compound, space group, case, functional, remark, result
delafossite AgCoO2, R-3m, "temperature: 300, mass of: Ag, mass: 23.0", "Boltzmann equation in r2SCAN+U, with Ag's mass set to 23", -, "r2SCAN+U Boltzmann-transport lattice thermal conductivity κ_lat at 300 K, averaged over x, y and z, with the mass of one element artificially changed 95.98 W/(m K); phonon thermal conductivity κph in the best heat-conducting direction at 300 K with the mass of one atomic species altered (Boltzmann transport, r2SCAN with a Hubbard U correction) 112.63 W/(m K); lowest directional κL at 300 K (r2SCAN+U, phonon BTE, one element's mass altered) 62.68 W/(m K); ratio of highest to lowest directional lattice thermal conductivity at 300 K from the Boltzmann transport equation with r2SCAN+U and a modified atomic mass for one element 1.80; average κL without isotope scattering at 300 K (r2SCAN+U BTE, one element's mass changed) 96.91 W/(m K); mean relative phonon linewidth at 300 K (BTE, r2SCAN+U, one element's mass changed) 0.34 %"
tetragonal Cr2 Cu1 O4, I41/amd, "temperature: 300, grain: 20, mass of: Cu, mass: 16.0", "Boltzmann equation in r2SCAN+U, with Cu's mass set to 16", without scattering by spins, "r2SCAN+U Boltzmann-transport lattice thermal conductivity κ_lat at 300 K, averaged over x, y and z, with the mass of one element artificially changed 11.24 W/(m K); phonon thermal conductivity κph in the best heat-conducting direction at 300 K with the mass of one atomic species altered (Boltzmann transport, r2SCAN with a Hubbard U correction) 11.86 W/(m K); lowest directional κL at 300 K (r2SCAN+U, phonon BTE, one element's mass altered) 10.02 W/(m K); ratio of highest to lowest directional lattice thermal conductivity at 300 K from the Boltzmann transport equation with r2SCAN+U and a modified atomic mass for one element 1.18; average κL without isotope scattering at 300 K (r2SCAN+U BTE, one element's mass changed) 11.28 W/(m K); a-axis lattice thermal conductivity at 300 K (BTE, r2SCAN+U, atomic mass of one element modified) 11.86 W/(m K)"